DFT results

compound; space group; theory; E(VB) − E(VB−1) [eV]
Ba2SnTe2S2; P21/m; r2SCAN+rVV10; 0.45
α-cristobalite-type BeF2; -; r2SCAN meta-GGA; 0.17
K2SrF4; Pbam; r2SCAN meta-GGA; 0.00
Pm(SeO3)Cl; Pnma; r2SCAN meta-GGA; 0.00
KSr(NH2)3; P21/c; r2SCAN meta-GGA; 0.00
RbNaSb2O4; C2; r2SCAN meta-GGA; 1.06
K2NaBO3; C2; r2SCAN meta-GGA; 0.00
AsS; P212121; r2SCAN+rVV10; 0.00
CsSnIF2; Pm; r2SCAN+rVV10; 1.19
C2H10Cl2N2Pt; P4/mnc; r2SCAN+rVV10; 0.00
Rb2PrHoO4; P2/m; r2SCAN meta-GGA; 0.00
GeO2; I-4m2; r2SCAN meta-GGA; 0.01
HfZrO4; P21; r2SCAN meta-GGA; 0.05
Sr3SeS2; P-3m1; r2SCAN+rVV10; 0.00
C5H11N13O7; P-1; r2SCAN+rVV10; 0.13
FrTlSb; C2/m; r2SCAN+rVV10; 0.01